DFT results

1. amorphous TeO2, interstitial N, mean over sites: HSE06 hybrid DFT (remark: this method missed its lab check; a learned potential made the glass; only 2 of 6 sites gave a value) vertical level above valence band (charge -3 to -2) 0.26 eV, vertical level below conduction band (charge -3 to -2) 3.65 eV
2. glassy Si40N40O20, Ir substituting for Si (Ir_Si), ⟨…⟩ over sites: HSE06 hybrid DFT (remark: this method missed its lab check in oxides; a learned potential made the glass; often inside a band) vertical level above valence band (charge 0 to +1) 0.03 eV, vertical level below conduction band (charge 0 to +1) 4.65 eV
3. glassy Al50N50, N vacancy (V_N), ⟨…⟩ over sites: HSE06 hybrid DFT (remark: this method missed its lab check in oxides; a learned potential made the glass; often inside a band) vertical level above valence band (charge +2 to +3) -0.20 eV, vertical level below conduction band (charge +2 to +3) 3.72 eV, vertical level above valence band (charge +1 to +2) -0.14 eV, vertical level below conduction band (charge +1 to +2) 3.66 eV
4. glassy O60Y40, C at an interstitial site (C_i), ⟨…⟩ over sites: HSE06 hybrid DFT (remark: this method missed its lab check; a learned potential made the glass) vertical level above valence band (charge +3 to +4) 1.00 eV, vertical level below conduction band (charge +3 to +4) 4.16 eV, vertical level above valence band (charge +3 to +2) 3.92 eV, vertical level below conduction band (charge +3 to +2) 1.24 eV, vertical level above valence band (charge +2 to +1) 4.99 eV, vertical level below conduction band (charge +2 to +1) 0.13 eV
5. glassy O45.45Hf18.18Si18.18N18.18, N-on-O antisite (N_O), ⟨…⟩ over sites: HSE06 hybrid DFT (remark: this method missed its lab check in oxides; a learned potential made the glass) vertical level above valence band (charge 0 to -1) 2.64 eV, vertical level below conduction band (charge 0 to -1) 1.78 eV
6. glassy O57.14Al28.57Mg14.29, C at an interstitial site (C_i), ⟨…⟩ over sites: HSE06 hybrid DFT (remark: this method missed its lab check; a learned potential made the glass; only 1 of 6 sites gave a value) vertical level above valence band (charge -2 to -3) 5.93 eV, vertical level below conduction band (charge -2 to -3) -0.92 eV
7. glassy O60La20Al20, C at an interstitial site (C_i), ⟨…⟩ over sites: HSE06 hybrid DFT (remark: this method missed its lab check; a learned potential made the glass) vertical level above valence band (charge +1 to +2) 2.05 eV, vertical level below conduction band (charge +1 to +2) 3.22 eV, vertical level above valence band (charge 0 to +1) 1.90 eV, vertical level below conduction band (charge 0 to +1) 3.37 eV, vertical level above valence band (charge 0 to -1) 4.89 eV, vertical level below conduction band (charge 0 to -1) 0.38 eV
8. glassy O66.67Zr33.33, Ca substituting for Zr (Ca_Zr), ⟨…⟩ over sites: HSE06 hybrid DFT (remark: this method missed its lab check; a learned potential made the glass) vertical level above valence band (charge -1 to -2) 2.95 eV, vertical level below conduction band (charge -1 to -2) 2.26 eV
9. glassy N57.14Si42.86, Fe substituting for Si (Fe_Si), ⟨…⟩ over sites: HSE06 hybrid DFT (remark: this method missed its lab check in oxides; a learned potential made the glass; only 2 of 6 sites gave a value) vertical level above valence band (charge +1 to 0) 1.53 eV, vertical level below conduction band (charge +1 to 0) 2.76 eV, vertical level above valence band (charge -3 to -2) 2.94 eV, vertical level below conduction band (charge -3 to -2) 1.21 eV
10. a-O0.5714In0.1429Ga0.1429Zn0.1429, Sn_In defect, averaged over sites: HSE06 hybrid DFT (remark: this method missed its lab check; a learned potential made the glass; only 3 of 6 sites gave a value) vertical level above valence band (charge 0 to +1) 1.66 eV, vertical level below conduction band (charge 0 to +1) 1.09 eV
11. amorphous Zr2Al2O7, C on O's site, mean over sites: HSE06 hybrid DFT (remark: this method missed its lab check; a learned potential made the glass) vertical level above valence band (charge +2 to +1) 4.18 eV, vertical level below conduction band (charge +2 to +1) 1.08 eV, vertical level above valence band (charge +1 to +2) 1.39 eV, vertical level below conduction band (charge +1 to +2) 3.88 eV, vertical level above valence band (charge +1 to 0) 4.48 eV, vertical level below conduction band (charge +1 to 0) 0.79 eV
12. glassy Se50As30Ge20, holes trapped by the film itself, ⟨…⟩ over sites: HSE06 hybrid DFT (remark: this method missed its lab check; a learned potential made the glass; often inside a band) vertical level above valence band (charge +1 to +2) -0.18 eV, vertical level below conduction band (charge +1 to +2) 1.85 eV
13. glassy O45.45Si36.36N18.18, B substituting for Si (B_Si), ⟨…⟩ over sites: HSE06 hybrid DFT (remark: this method missed its lab check in oxides; a learned potential made the glass; HSE06 spreads holes too much in silica; only 2 of 6 sites gave a value) vertical level above valence band (charge 0 to -1) 3.01 eV, vertical level below conduction band (charge 0 to -1) 2.51 eV
14. glassy O66.67Si33.33, Ni at an interstitial site (Ni_i), ⟨…⟩ over sites: HSE06 hybrid DFT (remark: this method missed its lab check; a learned potential made the glass; HSE06 spreads holes too much in silica) vertical level above valence band (charge +2 to +1) 3.06 eV, vertical level below conduction band (charge +2 to +1) 4.43 eV, vertical level above valence band (charge +1 to +2) 0.61 eV, vertical level below conduction band (charge +1 to +2) 6.88 eV
15. glassy O66.67Hf16.67Si16.67, Ge substituting for Hf (Ge_Hf), ⟨…⟩ over sites: HSE06 hybrid DFT (remark: this method missed its lab check; a learned potential made the glass; only 2 of 6 sites gave a value) vertical level above valence band (charge +1 to 0) 2.11 eV, vertical level below conduction band (charge +1 to 0) 3.87 eV
16. glassy O66.67Ti33.33, Cr substituting for Ti (Cr_Ti), ⟨…⟩ over sites: HSE06 hybrid DFT (remark: this method missed its lab check; a learned potential made the glass; only 3 of 6 sites gave a value) vertical level above valence band (charge -2 to -1) 2.50 eV, vertical level below conduction band (charge -2 to -1) 1.72 eV
17. glassy O66.67Ge33.33, Sb substituting for Ge (Sb_Ge), ⟨…⟩ over sites: HSE06 hybrid DFT (remark: this method missed its lab check; a learned potential made the glass) vertical level above valence band (charge -1 to 0) 1.72 eV, vertical level below conduction band (charge -1 to 0) 3.50 eV
18. glassy O60La40, Au at an interstitial site (Au_i), ⟨…⟩ over sites: HSE06 hybrid DFT (remark: this method missed its lab check; a learned potential made the glass; often inside a band) vertical level above valence band (charge +2 to +3) -0.06 eV, vertical level below conduction band (charge +2 to +3) 4.82 eV